## orthorhombic scandium titanium nitride (ScTi₂N₃) (Immm, orthorhombic)
DFT-r2SCAN results
ρ_a(300 K): 17 μΩ·cm
300 K resistivity in the b direction: 18 μΩ·cm
ρ_c(300 K): 22 μΩ·cm

## BaIr2B2 (I4/mmm)
PBEsol + SOC results
ρ_a(300 K): 22 μΩ·cm
ρ_c(300 K): 35 μΩ·cm